WNb2ReS8 in Pmm2 was studied in r2SCAN+D3(BJ), where its unit cell volume equals 220.7 Å³, its number of formula units Z equals 1 and its volume per atom equals 18.39 Å³. Within r2SCAN+rVV10, Er5Al in C2/m is found to have a unit cell volume (Z = 2) of 334.6 Å³. BaPb2Bi2 in P-3m1 was studied in LAK (remark: doubtful: it relaxed to a cell whose proportions differ from the given one's by over 8%), where its unit-cell volume (Z = 1) equals 220.1 Å³. Within DFT (PBE), Pd3AgCu2Sn2 in Pm is found to have a unit cell volume of 130.8 Å³ and a number of atoms in the cell of 8. Within DFT (LDA), SnSi5 in C2/m is found to have a unit cell volume (Z = 4) of 523.4 Å³. NiP2 in Pnnm was studied in DFT (r2SCAN), where its conventional cell volume equals 82.32 Å³ and its number of atoms in the cell equals 6. MgMn4Sn in F-43m was studied in N12, where its volume of the unit cell equals 309.8 Å³ and its number of formula units Z equals 4. Within DFT (r2SCAN), Ca2Au3Zn4Sn in P-4m2 is found to have a conventional cell volume of 204.6 Å³, a number of atoms in the cell of 10 and a volume per atom of 20.46 Å³. Co5RhIr4 in P-1 was studied in DFT (r2SCAN), where its cell volume V (Z = 1) equals 126.4 Å³. Within DFT (r2SCAN), Ba3TeO6 in P2_1/c is found to have a unit cell volume (Z = 2) of 341.8 Å³. Within DFT (PBEsol), CuPt-ordered In0.5Ga0.5Sb in R3m is found to have a conventional cell volume (hexagonal axes) of 379.3 Å³, a number of atoms in the cell of 12 and a volume per atom of 31.61 Å³. Within DFT (r2SCAN), Ti4TaNb in P-1 is found to have a conventional cell volume of 209.5 Å³ and a number of formula units Z of 2. Pb5C2Ge3 in Cm was studied in DFT (LDA), where its conventional cell volume equals 476.4 Å³, its number of formula units Z equals 2 and its volume per atom equals 23.82 Å³. Within OFR2, scheelite-type CaWO4 is found to have a unit cell volume of 307.7 Å³ and a number of atoms in the cell of 24. Within r2SCAN+D3(BJ), Ta2SiSeTe in P3m1 is found to have a cell volume of 107.8 Å³ and a number of formula units Z of 1. Within DFT (LDA), HfSe in F-43m is found to have a conventional cell volume (Z = 4) of 200.4 Å³ and a volume per atom of 25.04 Å³. Li2SnF6 in P-31m was studied in PET-MAD-S 1.6 (machine-learned potential), where its unit cell volume (9 atoms) equals 95.36 Å³. As2S2Te in I41md was studied in rev-vdW-DF2, where its volume of the conventional unit cell (Z = 4) equals 515.5 Å³. Within MACE-MPA-0 (machine-learned potential), CsLaO2 in P6_3/mmc is found to have a cell volume V (8 atoms) of 173.2 Å³. PtTe in P6_3/mmc was studied in DFT (PBEsol), where its cell volume V (Z = 2) equals 85.60 Å³. CuFeO2 in Pna2_1 was studied in DFT (r2SCAN), where its cell volume equals 184.8 Å³, its number of atoms in the cell equals 16 and its volume per atom equals 11.55 Å³. MnInAlS4 in I-4 was studied in r2SCAN+rVV10, where its volume of the conventional unit cell equals 317.9 Å³ and its number of atoms in the cell equals 14. EuB6 in Pm-3m was studied in DFT (PBEsol), where its unit cell volume (7 atoms) equals 70.28 Å³. MgLiCuSiSTe3 in P1 was studied in DFT (PBEsol), where its unit cell volume equals 205.4 Å³ and its number of formula units Z equals 1.